Calculated properties

1. hexagonal WMoS2Se2 (#187): BEEF-vdW volume of the conventional unit cell (6 atoms) 125.6 Å³
2. cubic Mg2Ga6N (#225): HSE06 conventional cell volume 654.7 Å³, number of formula units Z 4
3. tetragonal (XeF2)(IF5) (#87): r2SCAN+rVV10 unit cell volume (36 atoms) 593.3 Å³
4. rhombohedral KIrSe2 (#160): PET-OMat-S (machine-learned potential) cell volume V (hexagonal axes) 283.9 Å³, number of formula units Z 3
5. infinite-layer CaCuO2: PBE cell volume (Z = 1) 48.37 Å³
6. B2 YZn (#221): WC cell volume V (Z = 1) 43.43 Å³
7. sillenite Bi12GeO20: PBE+D3 unit cell volume 1054 Å³, number of formula units Z 2
8. RbKGa2O4 (Pbca): r2SCAN+rVV10 unit cell volume 990.7 Å³, number of formula units Z 8, volume per atom 15.48 Å³
9. orthorhombic PbSbO2I (#63): LDA cell volume 412.7 Å³, number of atoms in the cell 20, volume per atom 20.63 Å³
10. Ti5Ni4Pd2Al (Imm2): EAM (force field) cell volume V 359.8 Å³, number of formula units Z 2
11. tetragonal CeNi2Si2 (#139): r2SCAN cell volume V (Z = 2) 153.6 Å³, volume per atom 15.36 Å³
12. orthorhombic BiNS2F6 (#65): rev-vdW-DF2 cell volume V 352.8 Å³, number of formula units Z 2
13. tetragonal LaRu2Zn2C (#123): optB88-vdW cell volume 96.28 Å³, number of formula units Z 1, volume per atom 16.05 Å³
14. trigonal PtSeTe (#156): LDA volume of the unit cell (Z = 1) 64.00 Å³
15. rhombohedral In2Ga3As3Sb2 (#160): PBEsol unit cell volume (hexagonal axes, 30 atoms) 818.8 Å³, volume per atom 27.29 Å³
16. trigonal Gd3In5O12 (#157): r2SCAN conventional cell volume 845.4 Å³, number of atoms in the cell 60
17. monoclinic KMg2Al2SbTe4 (#5): r2SCAN+rVV10 volume of the conventional unit cell 675.8 Å³, number of atoms in the cell 20, volume per atom 33.79 Å³
18. hexagonal La2NiGaI (#187): r2SCAN volume of the unit cell 139.8 Å³, number of formula units Z 1
19. monoclinic KPrPdO3 (#12): r2SCAN cell volume V 379.0 Å³, number of atoms in the cell 24, volume per atom 15.79 Å³
20. orthorhombic Y6Ru5Ag (#71): r2SCAN unit cell volume 482.9 Å³, number of atoms in the cell 24, volume per atom 20.12 Å³
21. Sb2S3 (P-3m1): HSE06+D3 unit-cell volume 117.4 Å³, number of formula units Z 1
22. trigonal ScGe2GaSe5 (#156): rVV10 cell volume V (9 atoms) 218.6 Å³
23. Mn3TeO6 (R3): MACE-MPA-0 (machine-learned potential) volume of the unit cell (hexagonal axes, Z = 3) 371.2 Å³
24. cubic Au3TaSe4 (#215): LDA unit cell volume (Z = 1) 211.2 Å³
25. tetragonal CaGaN (#129): r2SCAN unit cell volume 95.22 Å³, number of formula units Z 2
26. hexagonal Cu2SnSb (#187): optB86b-vdW cell volume 77.01 Å³, number of atoms in the cell 4
27. monoclinic AuCuGa2TeSe3 (#8): PET-MAD-S 1.6+D3(BJ) (machine-learned potential) cell volume V 384.1 Å³, number of atoms in the cell 16, volume per atom 24.01 Å³
28. tetragonal ZrSi3O8 (#115): PET-OMAD-S+D3(BJ) (machine-learned potential) volume of the conventional unit cell 238.2 Å³, number of atoms in the cell 12
29. alpha-quartz GeO2 (P3121): MACE-MPA-0 (machine-learned potential) unit cell volume 129.3 Å³, number of atoms in the cell 9, volume per atom 14.37 Å³
30. orthorhombic GeSc2SeTe3 (#44): PET-OMat-S (machine-learned potential) unit-cell volume (14 atoms) 398.3 Å³
31. tetragonal Ag8Mg16InGa7Te32 (#121): HSEsol unit cell volume (128 atoms) 4046 Å³
32. orthorhombic SrCaTiMnO6 (#47): SevenNet-l3i5+D3(BJ) (machine-learned potential) unit cell volume 113.6 Å³, number of atoms in the cell 10